formula  symmetry  functional  remark  result
Pd₄Y₃  R3̄, rhombohedral  PBEsol  -  volume of the conventional unit cell (hexagonal axes) 837.1 Å³; number of formula units Z 6; volume per atom 19.93 Å³
Sn₂Mg₂Sr  I4/mmm, tetragonal  r2SCAN+SOC  -  volume of the conventional unit cell (Z = 2) 281.3 Å³; volume per atom 28.13 Å³
C₇H₅NO₅  P1̄, triclinic  r2SCAN+rVV10  -  volume of the conventional unit cell 338.9 Å³; number of atoms in the cell 36
Cd₃MgS₂Se₂  R3m, rhombohedral  PET-MAD-S 1.6 (machine-learned potential)  -  volume of the conventional unit cell (hexagonal axes) 502.6 Å³; number of formula units Z 3; volume per atom 20.94 Å³
CoRu₄V₅  P4/mmm, tetragonal  PET-OMat-S (machine-learned potential)  -  volume of the conventional unit cell (Z = 1) 133.1 Å³; volume per atom 13.31 Å³
GaPt₄Ni₃  I4/mmm, tetragonal  r2SCAN  -  volume of the conventional unit cell 215.0 Å³; number of formula units Z 2
VTl₃Se₄  I4̄3m, cubic  revPBE  -  volume of the conventional unit cell (Z = 2) 519.2 Å³
W₈Nb₂Ta  C2/m, monoclinic  r2SCAN  -  volume of the conventional unit cell (22 atoms) 360.1 Å³; volume per atom 16.37 Å³
Ga₈Fe₄Sc  I4/mmm, tetragonal  r2SCAN  -  volume of the conventional unit cell 374.7 Å³; number of formula units Z 2
Ni₂Rh₃Ca₂B₄  Fmmm, orthorhombic  PBEsol  -  volume of the conventional unit cell (Z = 4) 553.9 Å³
InLi₂BS₄  Aem2, orthorhombic  PET-MAD-S 1.6 (machine-learned potential)  -  volume of the conventional unit cell (Z = 4) 608.9 Å³; volume per atom 19.03 Å³
MnB2  P6/mmm  CHGNet 0.3.0 (machine-learned potential)  not the ground state  volume of the conventional unit cell (3 atoms) 22.54 Å³; volume per atom 7.513 Å³
ScInGaCrO6  R3  r2SCAN+rVV10  -  volume of the conventional unit cell (hexagonal axes, Z = 3) 324.8 Å³
InBi₃Se₆  R3m, rhombohedral  GFN1-xTB (tight binding)  -  volume of the conventional unit cell (hexagonal axes, 30 atoms) 768.8 Å³
Mo₂TiHfN₂  Imma, orthorhombic  HSE06  -  volume of the conventional unit cell 296.9 Å³; number of formula units Z 4
Y3Ag4Ge4  Immm  r2SCAN+rVV10  -  volume of the conventional unit cell 436.7 Å³; number of atoms in the cell 22; volume per atom 19.85 Å³
MgGeAs2  I-42d  LDA  -  volume of the conventional unit cell (Z = 4) 385.0 Å³
anosovite-type Ta₃N₅  -  HSE06+D3  -  volume of the conventional unit cell (Z = 4) 399.7 Å³
Sr2RuSnO6  P4/mcc  SevenNet-0 (machine-learned potential)  -  volume of the conventional unit cell 265.1 Å³; number of atoms in the cell 20; volume per atom 13.25 Å³
PbBeZn2Te4  P3m1  PET-OMat-S+D3(BJ) (machine-learned potential)  -  volume of the conventional unit cell 240.1 Å³; number of formula units Z 1; volume per atom 30.01 Å³
HgMgS₂  P3m1, trigonal  PET-MAD-S 1.6 (machine-learned potential)  -  volume of the conventional unit cell 195.5 Å³; number of formula units Z 2
Sc₆AsN₅  P31m, trigonal  LDA  doubtful: it relaxed to a cell whose proportions differ from the given one's by over 8%  volume of the conventional unit cell (Z = 1) 178.6 Å³; volume per atom 14.88 Å³
scheelite-type ZrGeO₄  -  r2SCANh  -  volume of the conventional unit cell (Z = 4) 249.4 Å³
AlSc₂As₃  P6̄m2, hexagonal  PBEsol  -  volume of the conventional unit cell 118.3 Å³; number of formula units Z 1